Calculated properties

| Crystal | Space group | Method | Result | observed |
|---|---|---|---|---|
| rock-salt CoO | - | r2SCAN linear response | spin-wave bandwidth (linear response) 107 meV; θ_CW (linear response) -150 K | Curie-Weiss temperature = -330 K (MgO type) |
| V5O6 | P-1, No. 2 | r2SCAN linear response | spin-wave bandwidth (linear response) 183 meV; θ_CW (linear response) -906 K; linear-response magnon speed 54.3 km/s; mean-field Néel temperature T_N from linear-response theory 705 K | - |
| SrCrO2 | P4/mmm | r2SCAN linear response | spin-wave bandwidth (linear response) 134 meV; θ_CW (linear response) -999 K; linear-response magnon speed 56.0 km/s | - |
| MgCuO2 | Pmma, No. 51 | r2SCAN linear response | spin-wave bandwidth (linear response) 381 meV; θ_CW (linear response) -181 K; linear-response magnon speed 150.5 km/s | - |
| PdCoK2F6 | P4/mmm, No. 123 | r2SCAN linear response | spin-wave bandwidth (linear response) 346 meV; θ_CW (linear response) -444 K; linear-response magnon speed 41.4 km/s | - |
| O3-CoO2 | - | r2SCAN linear response | spin-wave bandwidth (linear response) 109 meV; θ_CW (linear response) -116 K | - |
| CrBaO3 | I4/mcm, No. 140 | r2SCAN linear response | spin-wave bandwidth (linear response) 82 meV; θ_CW (linear response) -152 K; linear-response magnon speed 32.4 km/s | - |
| Tl2TiCl5 | P4/mmm | r2SCAN linear response | spin-wave bandwidth (linear response) 37 meV; θ_CW (linear response) -70 K; linear-response magnon speed 26.6 km/s | - |
| MoI2Cl | Cmcm, No. 63 | r2SCAN linear response | spin-wave bandwidth (linear response) 125 meV; θ_CW (linear response) -276 K; linear-response magnon speed 59.6 km/s | - |
| Fe4Ac3LaO12 | C2/m, No. 12 | r2SCAN linear response | spin-wave bandwidth (linear response) 110 meV; θ_CW (linear response) -871 K; linear-response magnon speed 39.2 km/s | - |
| FeCsO2 | I-42d, No. 122 | r2SCAN linear response | spin-wave bandwidth (linear response) 190 meV; θ_CW (linear response) -1562 K; linear-response magnon speed 60.5 km/s | - |